Task: estimate the DFT (PBEsol) result for monoclinic HgSnSTe [P21/m] (remark: doubtful: the result may have an error that comes from the set-up or the analysis).
Answer: avg. NN distance at the Hg site (6 neighbors) 3.047 Å